formula & space group & system & theory & theoretical least direct gap [eV] \\
\hline
Gd₅Mo₂O₁₂ & No. 12 & - & r2SCAN & 0.45 \\
Li2ZrCl6 & C2/m & no spin & r2SCAN & 4.02 \\
AlSnF₅ & No. 15 & - & HSE06 & 4.80 \\
ZnCrF₇ & No. 74 & - & r2SCAN+U & 0.64 \\